{"compound": "DyNa3Cl6", "space_group": "P2_1/c", "system": "Hf on the Dy site", "method": "HSE06", "remark": "further charges may be stable; 4f levels left out", "(+/0) charge transition level above the VBM [eV]": 4.88, "(+/0) charge transition level below the CBM [eV]": 1.88, "(0/-) charge transition level above the VBM [eV]": 6.13, "(0/-) charge transition level below the CBM [eV]": 0.64}